{"formula": "rhombohedral Bi₄CdGa₄Se", "sg": "No. 160", "xc": "DFT-LDA", "cell volume (hexagonal axes) [Å³]": 899.5, "number of atoms in the cell": 30, "volume per atom [Å³]": 29.98}
{"formula": "cubic CaCl₆Zr", "sg": "No. 225", "xc": "rev-vdW-DF2", "conventional cell volume [Å³]": 1113, "number of atoms in the cell": 32}
{"formula": "CdZn7Se8", "sg": "P3m1", "xc": "MACE-MPA-0 (machine-learned potential)", "unit cell volume [Å³]": 392.3, "number of atoms in the cell": 16, "volume per atom [Å³]": 24.52}
{"formula": "orthorhombic BiGaIn₄P₄", "sg": "No. 44", "xc": "GFN1-xTB (tight binding)", "unit cell volume (Z = 2) [Å³]": 560.2, "volume per atom [Å³]": 28.01}
{"formula": "ZrTaTi2Si4", "sg": "Cmmm", "xc": "PET-OMAD-S (machine-learned potential)", "unit-cell volume (16 atoms) [Å³]": 246.3, "volume per atom [Å³]": 15.39}
{"formula": "rhombohedral Ba₃NiO₄", "sg": "No. 167", "xc": "HSE06 hybrid DFT", "unit cell volume (hexagonal axes, Z = 6) [Å³]": 885.6, "volume per atom [Å³]": 18.45}
{"formula": "TiMoN2", "sg": "P63/mmc", "xc": "DFT-LDA", "unit cell volume [Å³]": 75.74, "number of atoms in the cell": 8, "volume per atom [Å³]": 9.467}
{"formula": "trigonal Al₄As₃Ga₂N₃", "sg": "No. 156", "xc": "PET-OMat-S (machine-learned potential)", "unit cell volume (Z = 1) [Å³]": 196.4}
{"formula": "NiGaAs", "sg": "F-43m", "xc": "MACE-MPA-0 (machine-learned potential)", "unit-cell volume (12 atoms) [Å³]": 192.4}
{"formula": "C15b AuBe₅", "xc": "DFT (PBE)", "unit-cell volume [Å³]": 227.8, "number of atoms in the cell": 24, "volume per atom [Å³]": 9.491}
{"formula": "trigonal HgSb₂", "sg": "No. 164", "xc": "WC", "volume of the unit cell (3 atoms) [Å³]": 80.98}
{"formula": "Na3AgTe", "sg": "P63/m", "xc": "SevenNet-l3i5 (machine-learned potential)", "unit cell volume (10 atoms) [Å³]": 300.8}
{"formula": "triclinic Ag₁₅CuNbO₄₈Ta₁₅", "sg": "No. 1", "xc": "r2SCANh", "cell volume V (80 atoms) [Å³]": 962.4}
{"formula": "tetragonal AuTi₂", "sg": "No. 139", "xc": "r2SCAN meta-GGA", "unit cell volume [Å³]": 101.9, "number of formula units Z": 2}
{"formula": "rutile IrO₂", "xc": "DFT (PBEsol)", "cell volume (Z = 2) [Å³]": 63.06, "volume per atom [Å³]": 10.51}
{"formula": "monoclinic O₃RbTe", "sg": "No. 15", "xc": "r2SCAN meta-GGA", "volume of the unit cell [Å³]": 606.8, "number of formula units Z": 8}
{"formula": "trigonal As₂CaMg₂", "sg": "No. 164", "xc": "DFT (PBEsol)", "unit-cell volume (Z = 1) [Å³]": 114.8, "volume per atom [Å³]": 22.95}
{"formula": "triclinic As₂BaHg₂O₈", "sg": "No. 2", "xc": "r2SCAN meta-GGA", "unit-cell volume (Z = 1) [Å³]": 185.8}
{"formula": "rhombohedral La₄O₁₂Ti₃", "sg": "No. 148", "xc": "r2SCAN meta-GGA", "volume of the unit cell (hexagonal axes) [Å³]": 702.2, "number of formula units Z": 3}
{"formula": "hexagonal BNi₆Sn₂", "sg": "No. 189", "xc": "DFT (PBE)", "conventional cell volume (Z = 1) [Å³]": 114.3}
{"formula": "trigonal Co₇Rh₃Ru₂", "sg": "No. 150", "xc": "SevenNet-0 (machine-learned potential)", "volume of the unit cell (Z = 1) [Å³]": 147.6}
{"formula": "orthorhombic Hf₃OZr₆", "sg": "No. 36", "xc": "r2SCAN meta-GGA", "volume of the conventional unit cell [Å³]": 842.4, "number of formula units Z": 4, "volume per atom [Å³]": 21.06}
{"formula": "hexagonal In₂P₂Sr", "sg": "No. 194", "xc": "r2SCAN+rVV10", "unit cell volume (Z = 2) [Å³]": 260.6}
{"formula": "trigonal CrN₃Ti₂", "sg": "No. 164", "xc": "DFT (PBE)", "unit cell volume (Z = 1) [Å³]": 55.94}